Within r2SCAN+U+V (U and V by linear response), NaMnF5 (Immm) (element: Mn) is found to have a highest r2SCAN+U+V on-site magnetic moment of 2.44 μ_B.
rutile FeF2 (P42/mnm) (element: Fe) was studied in r2SCAN+U+V (U and V by linear response), where its highest r2SCAN+U+V on-site magnetic moment equals 3.46 μ_B.
LiFeCl4 (Fdd2) (element: Fe) was studied in r2SCAN+U+V (U and V by linear response), where its highest r2SCAN+U+V on-site magnetic moment equals 4.09 μ_B.
Within r2SCAN+U+V (U and V by linear response), K2CrF5 (P4/mmm) (element: Cr) is found to have a highest r2SCAN+U+V on-site magnetic moment of 2.39 μ_B.